DFT results

DFT-r2SCAN gives CaAl₃SiCON₃ (R3m) a formation energy of -1.61 eV per atom.